Task: estimate the r²SCAN result for cadmium phosphide (CdP2) [Pna21].
Answer: shear modulus 30 GPa and Young's modulus 78 GPa

Task: estimate the r²SCAN result for niobium aluminum antimonide (Nb2AlSb3) [P-4m2].
Answer: shear modulus 85.1 GPa, Young's modulus 207 GPa, Poisson ratio 0.22, density 7.81 g/cm³, hydrostatic bulk modulus 122 GPa and universal anisotropy index 0.19

Q: What does r²SCAN give for Nb2Co3Si Laves phase?
A: The shear modulus is 120 GPa and the Young's modulus is 304 GPa.

Q: What does r²SCAN give for scandium osmium oxide (ScOsO4) [P21/c]?
A: The shear modulus is 96 GPa and the Young's modulus is 250 GPa.

Q: What does r²SCAN give for calcium germanide (CaGe3) [I4/mmm]?
A: The shear modulus is 33.4 GPa, the Young's modulus is 83.3 GPa, the Poisson ratio is 0.25, the density is 5.15 g/cm³, the hydrostatic bulk modulus is 54.8 GPa and the universal anisotropy index is 0.19.

Q: What does r²SCAN give for NbMoCN [Pmm2]?
A: The shear modulus is 238 GPa and the Young's modulus is 581 GPa.

Q: What does r2SCAN+rVV10 give for C24H16Cd2N18 [P-1]?
A: The shear modulus is 5.7 GPa, the Young's modulus is 15.1 GPa, the Poisson ratio is 0.31, the density is 2.06 g/cm³, the hydrostatic bulk modulus is 12.1 GPa and the universal anisotropy index is 3.0.

Q: What does r²SCAN give for the Sc-Pd-Pt compound ScPd5Pt6 [Immm]?
A: The shear modulus is 69.5 GPa, the Young's modulus is 188 GPa, the Poisson ratio is 0.35, the density is 15.8 g/cm³, the hydrostatic bulk modulus is 215 GPa and the universal anisotropy index is 0.77.

Task: estimate the r²SCAN result for the K-In compound K5In7 [P4/mmm].
Answer: shear modulus 6 GPa and Young's modulus 16 GPa

Task: estimate the r²SCAN result for Al2 C1 O1 [R-3m].
Answer: shear modulus 137 GPa and Young's modulus 335 GPa

Task: estimate the r²SCAN result for Zr3Ni4As4 [Pm].
Answer: shear modulus 67.5 GPa, Young's modulus 175 GPa, Poisson ratio 0.30, density 7.56 g/cm³, hydrostatic bulk modulus 143 GPa and universal anisotropy index 0.13

Q: What does r²SCAN give for the La-Rh-Ag compound La4Rh2Ag5 [P2/m]?
A: The shear modulus is 18.8 GPa, the Young's modulus is 51.3 GPa, the Poisson ratio is 0.37, the density is 8.01 g/cm³, the hydrostatic bulk modulus is 64.1 GPa and the universal anisotropy index is 0.72.

Task: estimate the r²SCAN result for SrPtAl [Pbcm].
Answer: shear modulus 27.9 GPa, Young's modulus 73.7 GPa, Poisson ratio 0.32, density 7.48 g/cm³, hydrostatic bulk modulus 64.2 GPa and universal anisotropy index 1.3

Q: What does r²SCAN give for calcium copper silicide (Ca2Cu3Si) [P63/mmc]?
A: The shear modulus is 43.0 GPa, the Young's modulus is 109 GPa, the Poisson ratio is 0.26, the density is 4.87 g/cm³, the hydrostatic bulk modulus is 76.6 GPa and the universal anisotropy index is 0.17.

Task: estimate the r²SCAN result for ordered Hf0.5Zr0.5RhBi [Pm].
Answer: shear modulus 56.9 GPa, Young's modulus 150 GPa, Poisson ratio 0.32, density 11.4 g/cm³, hydrostatic bulk modulus 136 GPa and universal anisotropy index 0.00

Task: estimate the r²SCAN result for C14 MgCo2.
Answer: shear modulus 56 GPa and Young's modulus 146 GPa